Calculated properties

| compound | symmetry | functional | result |
|---|---|---|---|
| wurtzite AlN | P63mc | PBE+D3(BJ) | cell volume V 41.53 Å³; number of formula units Z 2; volume per atom 10.38 Å³ |
| Sc2CAs | P63/mmc | HSE | cell volume (8 atoms) 129.5 Å³; volume per atom 16.19 Å³ |
| Na2Sc2Sb2O | I4/mmm | r²SCAN | unit cell volume 315.6 Å³; number of atoms in the cell 14 |
| MgCu4In | F-43m | GGA-PBEsol | cell volume (Z = 4) 336.6 Å³ |